Q: What does r²SCAN+rVV10 give for rhombohedral V14Mo14O76Te in R3, no. 146?
A: The density ρ is 3.85 g/cc, the E_compound − E_competing phases is 129 meV atom⁻¹ and the E_coh is 5.70 eV per atom.

Task: estimate the DFT (r2SCAN) result for hexagonal Eu2IrGa3 intermetallic in P63/mmc, no. 194.
Answer: elastic constant C11 122 GPa, elastic constant C12 40.5 GPa, elastic constant C13 56.0 GPa, elastic constant C33 181 GPa and elastic constant C44 62.2 GPa

Task: estimate the DFT (r2SCAN) result for monoclinic lithium silver arsenide Li7Ag2As3 in Cc, no. 9.
Answer: cell volume per atom 15.0 Å³/atom

Q: What does r²SCAN+rVV10 give for triclinic C12H16O7 in P-1, no. 2?
A: The calculated band gap is 3.77 eV.

Task: estimate the r²SCAN+U result for triclinic zirconium molybdenum oxide Zr2MoO6 in P-1, no. 2 (at 300 K).
Answer: phonon frequency at which cumulative κ_lat reaches 50% of the total 94 cm-1 and phonon frequency at which cumulative κ_lat reaches 90% of the total 239 cm-1

Q: What does DFT (r2SCAN) give for CsSrPdF6 in Imma?
A: The ΔHf is -2.79 eV per atom.

Q: What does r²SCAN+rVV10 give for triclinic C10H10Br2N2O3 in P-1, no. 2?
A: The elastic constant C11 is 27.0 GPa, the elastic constant C12 is 10.0 GPa, the elastic constant C13 is 12.4 GPa, the elastic constant C22 is 13.9 GPa, the elastic constant C23 is 8.6 GPa and the elastic constant C33 is 18.5 GPa.

Task: estimate the DFT (r2SCAN) result for tetragonal Cu4GeO4 in I41/a, no. 88.
Answer: net magnetization 0.00 μ_B/atom

Q: What does DFT (r2SCAN) give for AgTa3O8 in Ibam (at 300 K)?
A: The median mean free path of heat carriers is 3.5 nm, the median velocity of the phonons responsible for heat conduction is 2.3 km/s and the median heat-carrier lifetime is 1.9 ps.

Task: estimate the r²SCAN+rVV10 result for cubic sodium silver titanium telluride NaAg3TiTe4 in P-43m, no. 215.
Answer: incompressibility 32 GPa

Task: estimate the DFT (r2SCAN) result for the tetragonal calcium iridium germanide CaIr2Ge2(103) surface in I4/mmm, no. 139 (Ir termination above Ge).
Answer: specific surface energy 1.28 J m⁻²

Q: What does DFT (r2SCAN) give for hexagonal Hf3Pd2AuAl3 intermetallic in P-62m, no. 189?
A: The unsigned quadrupole coupling constant (QCC) of Pd is 21.1 MHz, the highest Pd NQR frequency is 6.33 MHz, the main component Vzz of the EFG tensor at Al is -1.01 ×10²¹ V/m², the Al-site field-gradient asymmetry parameter is 0.19, the unsigned quadrupole coupling constant (QCC) of Al is 3.57 MHz and the highest Al NQR frequency is 1.06 MHz.

Q: What does DFT (r2SCAN) give for monoclinic strontium silver rhenium oxide Sr2AgReO6 in P21/c, no. 14?
A: The incompressibility is 101 GPa.

Q: What does r²SCAN shifted to the HSE06 gap give for TlTa(PO4)2 in P-3m1?
A: The long-wavelength limit of the optical refractive index n∞ is 1.76, the ε∞ is 3.10, the 589 nm refractive index is 1.80, the Δn (long-wavelength limit) is 0.010, the birefringence at 589 nm is 0.009 and the νd is 32.

Task: estimate the hybrid DFT (HSE06) result for the orthorhombic ordered Mg0.5Zn0.5Se(100) surface in Pmn21, no. 31 (MgZnSe2 termination above MgZnSe2, from the bulk band edges).
Answer: E_vac − E_CBM 3.55 eV

Task: estimate the DFT (r2SCAN) result for hexagonal magnesium yttrium copper silicide Mg3Y3CuSi2 in P-62m, no. 189.
Answer: ΔHf -0.58 eV per atom